First-principles data

Pd3P on 3C-SiC(110) by r2SCAN => γ_int 1.47 J m-2
Y2In on AlN(0001) by r2SCAN => γ_int 1.32 J m-2
PtSi on ZnTe(001) by r2SCAN => γ_int 0.95 J m-2
RuAl on AlSb(001) by r2SCAN => γ_int 0.71 J m-2
Ca5Ge3 on Ge(111) by r2SCAN => γ_int 0.25 J m-2
TiAl3 on AlGaN2(000-1) by r2SCAN => γ_int 0.05 J m-2
Pt on CdZnTe2(001) by r2SCAN => γ_int 0.32 J m-2
Ti3SiC2 on AlGaN2(10-10) by r2SCAN => γ_int -1.13 J m-2
TiTe on 3C-SiC(001) by r2SCAN => γ_int 1.77 J m-2
Hf3Si2 on Si(001), with segregated As by r2SCAN => γ_int 1.11 J m-2
NbGe2 on SiGe(110) by r2SCAN => γ_int 1.15 J m-2
V3Si on 3C-SiC(110) by r2SCAN => γ_int 2.21 J m-2
NbB2 on AlGaAs2(110) by r2SCAN => γ_int 1.23 J m-2
ZrSi2 on Si(110), with Be segregated at the interface by r2SCAN => γ_int 1.24 J m-2
CoSi on Si(111), with Ba segregated at the interface by r2SCAN => γ_int 1.20 J m-2
IrSn on Si(111) by r2SCAN => γ_int -0.43 J m-2
TiPt3 on CdSe(0001) by r2SCAN => γ_int 1.06 J m-2
W on InGaAs2(001) by r2SCAN => γ_int 2.02 J m-2
ZrSi on Si(001), with Ge segregated at the interface by r2SCAN => γ_int 1.59 J m-2
Ti on Ge(110) by r2SCAN => γ_int -1.49 J m-2
RhIn on H-terminated diamond(001) by r2SCAN => γ_int 1.44 J m-2
Al on SiGe(110) by r2SCAN => γ_int 0.972 J m-2
HfOs on 4H-SiC(000-1) by r2SCAN => γ_int 2.33 J m-2
Ti2In5 on 4H-SiC(0001) by r2SCAN => γ_int 1.51 J m-2